DFT results

formula & symmetry & method & result \\
\hline
dhcp Al & - & EAM (force field) & unit cell volume (4 atoms) 66.44 Å³; volume per atom 16.61 Å³ \\
Pb$_2$Sn$_4$Se$_3$Te$_3$ & P2/m & LDA & volume of the unit cell 341.9 Å³; number of formula units Z 1 \\
Pb3MgSe4 & R-3m & PET-OMAD-S (machine-learned potential) & unit cell volume (hexagonal axes, Z = 3) 632.1 Å³ \\
cubic KTaO$_3$ & - & LAK & conventional cell volume 64.62 Å³; number of atoms in the cell 5; volume per atom 12.92 Å³ \\
Pd$_2$As$_3$N & P2$_1$ & PBEsol & cell volume (12 atoms) 189.4 Å³ \\
Ta$_2$V$_3$Ga & R$\bar{3}$m & r2SCAN & volume of the unit cell (hexagonal axes) 268.6 Å³; number of formula units Z 3 \\
Al$_2$PAs & R3m & LDA & unit cell volume (hexagonal axes) 255.4 Å³; number of formula units Z 3 \\
SrSnSO6 & P312 & r2SCAN & unit cell volume 115.5 Å³; number of atoms in the cell 9; volume per atom 12.83 Å³ \\
Bi2SnSb2Se4 & P-3m1 & optB86b-vdW & volume of the conventional unit cell (Z = 1) 261.5 Å³ \\
CaCu$_3$Zn$_2$ & Cmmm & PBE & unit cell volume (Z = 2) 193.3 Å³; volume per atom 16.11 Å³ \\
YPt$_3$P & I4mm & r2SCAN & unit cell volume 173.2 Å³; number of formula units Z 2 \\
Ca$_3$SbN & P6$_3$/mmc & r2SCAN & cell volume (Z = 2) 241.1 Å³ \\
Mn$_6$Cr$_2$O$_9$ & R$\bar{3}$ & r2SCAN+U & unit-cell volume (hexagonal axes) 553.4 Å³; number of formula units Z 3; volume per atom 10.85 Å³ \\
ThRu2Si2 & I4/mmm & PBE & volume of the unit cell 174.0 Å³; number of atoms in the cell 10 \\
LaNi5Si2 & Immm & r2SCAN & volume of the conventional unit cell 221.8 Å³; number of formula units Z 2 \\
LiBaBi & P6$_3$/mmc & r2SCAN & volume of the conventional unit cell (Z = 2) 201.7 Å³ \\